DFT results

When Al₆MnSi₂ [P-62m, #189] is calculated with r2SCAN, the log moment slope with log volume is 3.87 and the hydrostatic bulk modulus is 89.1 GPa.
When B4PoO8 [C2/c] is calculated with r²SCAN shifted to the HSE06 gap + SOC, the refractive index at long wavelengths is 1.99, the electronic permittivity is 3.95, the refractive index at 589 nm is 2.03, the birefringence at long wavelengths is 0.116, the birefringence at 589 nm is 0.129 and the Abbe number is 31.
We ran r²SCAN+rVV10 on Co2IrNb4Se12 [C2/m] and found that its states at the Fermi level is 0.20 per eV per atom.
When Bi₂InNa₃S₆ [C2/m, #12] is calculated with r2SCAN, the electron mass (at 5° from a) is 0.40 m_e, the electron mass (along b) is 0.43 m_e and the electron mass (at 5° from the normal to the ab plane) is 1.4 m_e.